Calculations on PrCo2In (Pmma) with r2SCAN yield a mean net atomic charge of Pr from Bader analysis of 1.33 e, a mean net atomic charge of Co from Bader analysis of -0.35 e and a mean net atomic charge of In from Bader analysis of -0.63 e.
Calculations on MnCr2SiSe6 (R3) (+2% biaxial strain in the (0001) plane) with PBEsol yield a net magnetization of 0.94 μB/atom.
With r2SCAN+rVV10, we obtain for AuAt (C2/m) an electron effective mass along a direction 3° from [101] of 0.17 m_e, an electron effective mass along a direction 9° from [10−1] of 0.30 m_e and a me* along b of 0.52 m_e.
With r2SCAN, we obtain for Mg2Ir2Ga (P4/mbm) a formation enthalpy of -0.52 eV/atom.
Calculations on Ba2V3HP6O22 (P-1) with r2SCAN+U yield a net magnetization of 0.18 μB/atom.
Calculations on Ga3AlP2Sb2 (R3m) with SevenNet-0 (machine-learned potential) yield a lowest ω_opt(Γ) (< 0 if imaginary) of 29.48 cm^-1.
Calculations on CaAuZnGe2 (I-4m2) with r2SCAN yield a n(Ge 4p) per atom summed over filled states of 3.6 and a centroid of the occupied Ge 4p PDOS (EF = 0) of -3.53 eV.
With PBEsol+DMFT, we obtain for the (0001) surface of Co4Ni3 (P63/m) (4.0 Å film) a long-time d-shell moment in the paramagnet (maximum over sites) of 1.223 μ_B, a largest instantaneous d-shell moment m_inst of 1.749 μ_B and a mass enhancement m*/m of 3.032.
Calculations on Tl3Tm3US8 (R-3m) with r2SCAN+rVV10 (remark: 4f levels left out) yield an energy above hull (E_hull) of 25 meV per atom, a volumetric mass density of 6.68 g/cc and a total magnetization excluding 4f moments of 0.00 μB per formula unit.
Calculations on SrAg3F6 (Cmmm) with r2SCAN yield a net magnetization of 0.00 μB/atom.
With r2SCAN+U, we obtain for Rb2NaCrF6 (Fm-3m) a θCW of -1.1 K.
Calculations on TiRuIrGa (F-43m) with r2SCAN yield a Pugh ratio (K/G) of 1.85, a longitudinal speed of sound of 5.93 km s⁻¹, a sound velocity vT (shear mode) of 3.32 km s⁻¹, a mean sound velocity vm of 3.69 km s⁻¹, a characteristic Debye temperature Θ of 456 K and a κL,min of 1.2 W/(m K).